Simulation summary

r2SCAN+U gives monoclinic RbMn(SO4)2 (space group C2/m) a Curie Weiss temperature of -23 K.

HSE06 predicts that rhombohedral Zn (space group R-3m) has a density of states within about 0.2 eV of the Fermi level of 0.241 states/eV per atom and a mean Fermi velocity of 14.04 10⁵ m/s.

r²SCAN gives rhombohedral Sc2Zr2Ir3 (space group R-3m) a resistivity times mean free path along worst axis of 29.9 ×10⁻¹⁶ Ω m².

PBEsol gives rhombohedral Sr2CoGe (space group R3m) a density of states within about 0.2 eV of the Fermi level of 0.997 states/eV per atom, a mean Fermi velocity of 2.553 10⁵ m/s and a Poisson's ratio (Hill average) of 0.344.

r2SCAN with HSE06 band edges predicts that Pm_Ag in orthorhombic AgTaS3 (space group Cmcm) (in the growth limit that most favours this defect) (remark: further charges may be stable) has a formation energy with Fermi level at valence band top (charge +2) of 1.48 eV, a formation energy with Fermi level at valence band top (charge +1) of 1.76 eV and a formation energy with Fermi level at valence band top (charge 0) of 2.12 eV.

TM gives triclinic SnGe2Si5 (space group P1) a calculated gap between filled and empty levels of 0.095 eV.

r2SCAN+rVV10 predicts that the (311) surface of elpasolite Cs2NaScBr6 (space group Fm-3m) has a surface energy of 0.36 J/m2.

r²SCAN predicts that orthorhombic CuSnAsS4 (space group Imma) has a mean Bader charge (Cu) of 0.61 e, a mean Bader charge (Sn) of 1.65 e, a mean Bader charge (As) of 0.92 e and a mean Bader charge (S) of -0.80 e.

r2SCAN and HSE06 gives Y3BeCrS7 (space group P63) a static dielectric constant of 14.9.

r²SCAN predicts that CaIn (space group Pm-3m) has a states at the Fermi level per eV per atom of its element (Ca 3d) of 0.31, a states at the Fermi level per eV per atom of its element (In 5s) of 0.044 and a states at the Fermi level per eV per atom of its element (In 5p) of 0.47.

r²SCAN gives monoclinic Y6PtP2S3 (space group C2/m) a states at the Fermi level per eV per atom of its element (Y 4d) of 0.73, a states at the Fermi level per eV per atom of its element (Pt 5d) of 0.11, a states at the Fermi level per eV per atom of its element (P 3p) of 0.077 and a states at the Fermi level per eV per atom of its element (S 3p) of 0.069.

r²SCAN gives orthorhombic Cu2NiSnS4 (space group Fmm2) a volume of 19.2 Å³/atom.

r2SCAN + spin-orbit coupling gives C54 RuAl2 (remark: The undoped crystal's own electrons and holes change the coefficient by 10 μV/K or more up to 10¹⁸ per cm³ at 300 K, up to 10¹⁹ at 600 K and up to 10¹⁹ at 900 K, and the second set's often at heavier doping and lower temperature too. Those values hang on the gap, and on giving electrons and holes the same relaxation time. HSE06 gives these bands a gap of 0.58 eV) a undoped conductivity over relaxation time (300 K) of 0.10 ×10¹⁸ per Ω m s, a undoped conductivity over relaxation time (600 K) of 1.2 ×10¹⁸ per Ω m s and a undoped conductivity over relaxation time (900 K) of 3.5 ×10¹⁸ per Ω m s.

r²SCAN gives AuScS2 (space group C2/m) a nearest neighbours (Au–S) of 2.30 Å and a nearest neighbours (Sc–S) of 2.58 Å.

HSE06 gives trigonal CsMnOsO6 (space group P312) a largest spin moment on one atom of 2.924 μB.

r²SCAN gives pyrite-type SiO2 a Poisson's ratio (Hill average) of 0.219, a longitudinal speed of sound in a polycrystal of 12.18 km/s, a transverse speed of sound in a polycrystal of 7.311 km/s and an elastic Debye temperature of 1241 K. As measured, SiO2 (amorphous, fused silica) has a transverse speed of sound of 3763 m/s. As measured, SiO2 (amorphous, vitreous) has a Poisson's ratio of 0.17 (298 K). As measured, SiO2 (quartz) has a Debye temperature of 567 K (298 K, from elastic constants, from room-temperature elastic data). As measured, SiO2 (quartz, P3121) has a longitudinal speed of sound of 5.74 km/s (303 K).

r2SCAN+rVV10 predicts that Ga2Te2Se (space group Imm2) has an elastic constant (C11) of 78.2 GPa, an elastic constant (C12) of 5.9 GPa, an elastic constant (C13) of 17.7 GPa, an elastic constant (C22) of 85.6 GPa, an elastic constant (C23) of 18.9 GPa and an elastic constant (C33) of 39.1 GPa.

r²SCAN gives orthorhombic La2Pd5Ga3 (space group Ibam) a volume of 19.4 Å³/atom.

r2SCAN with HSE06 band edges gives Mn on Sc's site in cubic Sc2O3 (space group Ia-3) (site 24d at 0.29 0 0.25, in the growth that favours it most) a formation energy with Fermi level at valence band top (charge +4) of -1.95 eV, a formation energy with Fermi level at valence band top (charge +2) of -2.41 eV, a formation energy with Fermi level at valence band top (charge +1) of -1.89 eV, a formation energy with Fermi level at valence band top (charge 0) of 0.39 eV, a formation energy with Fermi level at valence band top (charge -1) of 3.68 eV and a formation energy with Fermi level at valence band top (charge -2) of 9.37 eV.

r²SCAN predicts that rhombohedral SrPH (space group R3m) has a volume of 21.0 Å³/atom.

r²SCAN predicts that monoclinic CaCuV2O7 (space group P2/c) has an elastic constant (C11) of 106 GPa, an elastic constant (C12) of 41.2 GPa, an elastic constant (C13) of 38.1 GPa, an elastic constant (C22) of 152 GPa, an elastic constant (C23) of 91.2 GPa and an elastic constant (C33) of 167 GPa.

r²SCAN predicts that tetragonal Ba2Mg4Zn3Ga (space group P-4m2) has a mean Bader basin volume (Ba) of 30.1 Å³, a mean Bader basin volume (Mg) of 10.9 Å³, a mean Bader basin volume (Zn) of 40.4 Å³ and a mean Bader basin volume (Ga) of 38.1 Å³.

r²SCAN gives cubic Er3Ni6Si2 (space group Im-3m) a wavelength (dip in reflectance) of 420 nm and a reflectance (dip in reflectance) of 42 %.

HSE06 predicts that Ga5N3PAs (space group Imm2) (remark: doubtful) has a calculated smallest direct gap of 0.389 eV.